Calculated properties

Within r2SCAN+rVV10, TaSi2(10-10) on a BiOCl(001) substrate is found to have a shortest distance across the interface of 2.47 Å.
Within r2SCAN+rVV10, P63/mmc Be(10-10) on I4/mmm Ca4As2O(001), fit 2 is found to have a shortest distance across the interface of 2.41 Å and an interfacial dipole energy of 1.78 eV.
MgAg(100) on a MgTiO3(01-12) substrate was studied in r2SCAN+rVV10, where its shortest distance across the interface equals 1.97 Å and its interfacial dipole energy equals 0.50 eV.
Ru7B3(11-20) on a Te3SeO8(001) substrate was studied in r2SCAN+rVV10, where its shortest distance across the interface equals 1.33 Å and its interfacial dipole energy equals 0.07 eV.
Within r2SCAN+rVV10, P63/mmc Mg(0001) on P-62m TaN(11-20) is found to have a shortest distance across the interface of 2.09 Å.
Within r2SCAN+rVV10, Pmn21 WTe2(001) on Fm-3m MgO(100) is found to have a shortest distance across the interface of 3.16 Å and an interfacial dipole energy of 0.0899 eV.
P213 CoSi(100) on Fm-3m PbS(100) was studied in r2SCAN+rVV10, where its shortest distance across the interface equals 2.30 Å.
Sm(0001) on a HfPdSn(110) substrate was studied in r2SCAN+rVV10, where its shortest distance across the interface equals 2.83 Å and its interfacial dipole energy equals -0.90 eV.
Ag(100) on a CoGe2(110) substrate was studied in r2SCAN+rVV10, where its shortest distance across the interface equals 2.59 Å and its contact potential difference equals -0.28 eV.
NbRu(101) on an AlN(11-20) substrate was studied in r2SCAN+rVV10, where its shortest distance across the interface equals 2.02 Å and its interfacial dipole energy equals 0.548 eV.
P4/mmm NbIr(110) on P-4m2 CdZnTe2(001) [zincblende (100)] was studied in r2SCAN+rVV10, where its shortest distance across the interface equals 2.54 Å and its interfacial dipole energy equals -0.06 eV.
Within r2SCAN+rVV10, KI(100) on a Si(100) substrate, lattice match 3 is found to have a shortest distance across the interface of 2.78 Å and an interfacial dipole energy of -1.75 eV.
Within r2SCAN+rVV10, Pt(100) on a PrOBr(001) substrate is found to have a shortest distance across the interface of 2.62 Å and an interfacial dipole energy of 1.24 eV.
Within r2SCAN+rVV10, SiC2N4(111) on a Mg2Sn(111) substrate is found to have a shortest distance across the interface of 1.97 Å.
Within r2SCAN+rVV10, CuSe2(101) on an AlAs(100) substrate is found to have a shortest distance across the interface of 2.35 Å and an interfacial dipole energy of -0.52 eV.